Simulation summary

Ru4NbHf5 (P4/mmm), 99Ru Mössbauer spectrum; r²SCAN; mean isomer shift against Ru metal -0.09 mm/s
Sr2YSbO6 (P21/c), O vacancy, site 4e at 0.19 0.02 0.27, in the growth that favours it most; r²SCAN with HSE06 band edges (remark: further charges may be stable); formation energy with Fermi level in mid gap 1.71 eV
Cs3Re2OCl10 (I4/mmm); r²SCAN+rVV10; formation energy -1.62 eV/atom
Ni0.083Mg0.917Ta2O6 (P42/mnm), random substitutional alloy; HSE; calculated band gap 4.43 eV
amorphous Al2O3 with a crystalline HfWC2 metal gate, with 4.5 interfacial O atoms per nm²; r²SCAN with HSE06 band edges (remark: a learned potential made the glass; doubtful); hole barrier 4.268 eV
Zr2AgZn (P4/mmm); rev-vdW-DF2 (remark: without LO-TO splitting); highest zone-center phonon 184 cm-1
vacancy-ordered double perovskite Cs2TeI6; r²SCAN with spin–orbit coupling; valence spin splitting 0.00 meV; valence spin splitting coefficient α 0.00 eV Å; conduction spin splitting 0.00 meV; conduction spin splitting coefficient α 0.00 eV Å
Hg3MgSeTe3 (R3m), biaxial ε_∥ = -0.8%, (0001) plane; r²SCAN+D3(BJ)-ATM; volume 32.8 Å³/atom
ScCo2SiC (Cmcm); r²SCAN; reflectance (450 nm) 45 %; reflectance (550 nm) 49 %; reflectance (633 nm) 53 %; reflectance (650 nm) 54 %
Ba2InO3Br (P4/nmm); PBEsol+D3(BJ); volume 19.3 Å³/atom
AlCuBr4 (P-42c), bromine-site selenium; r²SCAN+rVV10 with HSE06 band edges (remark: further charges may be stable); transition level above valence band (0/-1) 1.88 eV; transition level below conduction band (0/-1) 2.11 eV
Mg3Cu5 (Cmmm); r²SCAN; wavelength (dip in reflectance) 580 nm; reflectance (dip in reflectance) 60 %